Simulation summary

r2SCAN predicts that CsNb2O4 (Pmmn, No. 59) has a unit cell volume (28 atoms) of 452.2 Å³.
LDA gives SnPbSi6 (P-42m) a conventional cell volume (Z = 1) of 185.2 Å³.
PBE gives W2NbVO8 (Cmm2, No. 35) a conventional cell volume of 269.7 Å³, a number of atoms in the cell of 24 and a volume per atom of 11.24 Å³.
PET-OMAD-S+D3(BJ) (machine-learned potential) gives scheelite-type ZrGeO4 a cell volume (24 atoms) of 245.7 Å³ and a volume per atom of 10.24 Å³.
PBE predicts that Sc2YN3 (Immm) has a unit cell volume (12 atoms) of 151.6 Å³.
r2SCAN predicts that Ta3N4 (Cmmm, No. 65) has a volume of the unit cell of 160.6 Å³ and a number of formula units Z of 2.
r2SCAN gives PuPt4Ge12 (Im-3, No. 204) a unit cell volume (34 atoms) of 644.0 Å³.
r2SCAN gives Au (Fm-3m) a unit cell volume of 71.22 Å³ and a number of atoms in the cell of 4.
PBEsol gives Al3PAsSb (C222, No. 21) a unit cell volume (24 atoms) of 574.0 Å³.
PBEsol predicts that CsNbS3 (Pm-3m, No. 221) has a unit cell volume (Z = 1) of 115.7 Å³.
r2SCAN gives Ba2Au2HgH6 (C2/m, No. 12) a cell volume (Z = 2) of 393.4 Å³.
AM05 predicts that LaYCo (Immm, No. 71) has a unit cell volume (12 atoms) of 296.3 Å³.